Cu<sub>12</sub>MnZn<sub>3</sub> (No. 123) | r2SCAN meta-GGA | Mn 3d partial density of states at the Fermi level per eV per Mn atom 0.36 | Cu 3d partial density of states at the Fermi level per eV per Cu atom 0.091 | Zn 3d partial density of states at the Fermi level per eV per Zn atom 0.006
YTi4N6 (Cmcm) | r2SCAN meta-GGA | Y 4d partial density of states at the Fermi level per eV per Y atom 0.054 | Ti 3d partial density of states at the Fermi level per eV per Ti atom 0.35 | N 2p partial density of states at the Fermi level per eV per N atom 0.046
LaMg<sub>3</sub> (No. 194) | r2SCAN meta-GGA | La 5d partial density of states at the Fermi level per eV per La atom 2.20 | La 4f partial density of states at the Fermi level per eV per La atom 0.086
Au<sub>2</sub>Ge<sub>2</sub>LaSr (No. 44) | r2SCAN meta-GGA | Sr 4d partial density of states at the Fermi level per eV per Sr atom 0.37 | La 5d partial density of states at the Fermi level per eV per La atom 0.72 | La 4f partial density of states at the Fermi level per eV per La atom 0.088 | Au 5d partial density of states at the Fermi level per eV per Au atom 0.12 | Ge 4s partial density of states at the Fermi level per eV per Ge atom 0.014 | Ge 4p partial density of states at the Fermi level per eV per Ge atom 0.68
La<sub>8</sub>Pt<sub>2</sub>RhRu (No. 10) | r2SCAN meta-GGA | La 5d partial density of states at the Fermi level per eV per La atom 0.86 | La 4f partial density of states at the Fermi level per eV per La atom 0.080 | Ru 4d partial density of states at the Fermi level per eV per Ru atom 0.14 | Rh 4d partial density of states at the Fermi level per eV per Rh atom 0.11 | Pt 5d partial density of states at the Fermi level per eV per Pt atom 0.090
HoAuIn (P-62m) | r2SCAN meta-GGA | Ho 5d partial density of states at the Fermi level per eV per Ho atom 0.49 | Au 5d partial density of states at the Fermi level per eV per Au atom 0.054 | In 5s partial density of states at the Fermi level per eV per In atom 0.023 | In 5p partial density of states at the Fermi level per eV per In atom 0.26
GaNiY<sub>4</sub> (No. 11) | r2SCAN meta-GGA | Y 4d partial density of states at the Fermi level per eV per Y atom 0.78 | Ni 3d partial density of states at the Fermi level per eV per Ni atom 0.35 | Ga 4s partial density of states at the Fermi level per eV per Ga atom 0.025 | Ga 4p partial density of states at the Fermi level per eV per Ga atom 0.59
BaCaF5 (Pmmm) | r2SCAN meta-GGA | Ba 5d partial density of states at the Fermi level per eV per Ba atom 0.025 | Ca 3d partial density of states at the Fermi level per eV per Ca atom 0.015 | F 2p partial density of states at the Fermi level per eV per F atom 0.77
Ru<sub>5</sub>Y<sub>6</sub>Zn (No. 65) | r2SCAN meta-GGA | Y 4d partial density of states at the Fermi level per eV per Y atom 0.40 | Ru 4d partial density of states at the Fermi level per eV per Ru atom 0.41 | Zn 3d partial density of states at the Fermi level per eV per Zn atom 0.013
Mg5Cu4 (C2/m) | r2SCAN meta-GGA | Cu 3d partial density of states at the Fermi level per eV per Cu atom 0.046
Al<sub>2</sub>Ca<sub>2</sub>Zn (No. 71) | r2SCAN meta-GGA | Ca 3d partial density of states at the Fermi level per eV per Ca atom 0.50 | Zn 3d partial density of states at the Fermi level per eV per Zn atom 0.011 | Al 3p partial density of states at the Fermi level per eV per Al atom 0.33
CrMn<sub>2</sub>NSb (No. 123) | r2SCAN meta-GGA | Cr 3d partial density of states at the Fermi level per eV per Cr atom 0.39 | Mn 3d partial density of states at the Fermi level per eV per Mn atom 0.30 | Sb 5s partial density of states at the Fermi level per eV per Sb atom 0.021 | Sb 5p partial density of states at the Fermi level per eV per Sb atom 0.28 | N 2p partial density of states at the Fermi level per eV per N atom 0.074
S<sub>2</sub>SeTl<sub>4</sub> (No. 63) | r2SCAN+rVV10 | Tl 6s partial density of states at the Fermi level per eV per Tl atom 0.012 | Tl 6p partial density of states at the Fermi level per eV per Tl atom 0.006 | Se 4p partial density of states at the Fermi level per eV per Se atom 0.039 | S 3p partial density of states at the Fermi level per eV per S atom 0.022
Li2Au2GaGe (P-6m2) | r2SCAN meta-GGA | Au 5d partial density of states at the Fermi level per eV per Au atom 0.084 | Ga 4s partial density of states at the Fermi level per eV per Ga atom 0.077 | Ga 4p partial density of states at the Fermi level per eV per Ga atom 0.51 | Ge 4s partial density of states at the Fermi level per eV per Ge atom 0.056 | Ge 4p partial density of states at the Fermi level per eV per Ge atom 0.40
WCrRuPt (Pmmm) | r2SCAN meta-GGA | W 5d partial density of states at the Fermi level per eV per W atom 0.42 | Cr 3d partial density of states at the Fermi level per eV per Cr atom 0.65 | Ru 4d partial density of states at the Fermi level per eV per Ru atom 0.43 | Pt 5d partial density of states at the Fermi level per eV per Pt atom 0.17
PdRh<sub>3</sub>Zn<sub>4</sub> (No. 123) | r2SCAN meta-GGA | Rh 4d partial density of states at the Fermi level per eV per Rh atom 0.65 | Pd 4d partial density of states at the Fermi level per eV per Pd atom 0.14 | Zn 3d partial density of states at the Fermi level per eV per Zn atom 0.016
AsFeSb (No. 14) | r2SCAN meta-GGA | Fe 3d partial density of states at the Fermi level per eV per Fe atom 0.31 | Sb 5s partial density of states at the Fermi level per eV per Sb atom 0.005 | Sb 5p partial density of states at the Fermi level per eV per Sb atom 0.074 | As 4s partial density of states at the Fermi level per eV per As atom 0.006 | As 4p partial density of states at the Fermi level per eV per As atom 0.057
Al<sub>6</sub>Ga<sub>2</sub>Mg (No. 12) | r2SCAN meta-GGA | Ga 4s partial density of states at the Fermi level per eV per Ga atom 0.10 | Ga 4p partial density of states at the Fermi level per eV per Ga atom 0.27 | Al 3p partial density of states at the Fermi level per eV per Al atom 0.24
Pd<sub>2</sub>SiSr<sub>2</sub> (No. 15) | r2SCAN meta-GGA | Sr 4d partial density of states at the Fermi level per eV per Sr atom 0.45 | Pd 4d partial density of states at the Fermi level per eV per Pd atom 0.24 | Si 3p partial density of states at the Fermi level per eV per Si atom 0.82
TiFe4Ga (F-43m) | r2SCAN meta-GGA | Ti 3d partial density of states at the Fermi level per eV per Ti atom 0.33 | Fe 3d partial density of states at the Fermi level per eV per Fe atom 0.41 | Ga 4s partial density of states at the Fermi level per eV per Ga atom 0.031 | Ga 4p partial density of states at the Fermi level per eV per Ga atom 0.27
Cu<sub>5</sub>Ni (No. 38) | r2SCAN meta-GGA | Ni 3d partial density of states at the Fermi level per eV per Ni atom 0.91 | Cu 3d partial density of states at the Fermi level per eV per Cu atom 0.12
ordered Mg<sub>0.8</sub>Zn<sub>0.2</sub>Au (No. 123) | r2SCAN meta-GGA | Au 5d partial density of states at the Fermi level per eV per Au atom 0.048 | Zn 3d partial density of states at the Fermi level per eV per Zn atom 0.004
Zr2BBi (P63/mmc) | r2SCAN meta-GGA | Zr 4d partial density of states at the Fermi level per eV per Zr atom 0.70 | B 2p partial density of states at the Fermi level per eV per B atom 0.11 | Bi 6s partial density of states at the Fermi level per eV per Bi atom 0.013 | Bi 6p partial density of states at the Fermi level per eV per Bi atom 0.44
AgGa<sub>2</sub>Hf (No. 123) | r2SCAN meta-GGA | Hf 5d partial density of states at the Fermi level per eV per Hf atom 0.68 | Ag 4d partial density of states at the Fermi level per eV per Ag atom 0.071 | Ga 4s partial density of states at the Fermi level per eV per Ga atom 0.020 | Ga 4p partial density of states at the Fermi level per eV per Ga atom 0.16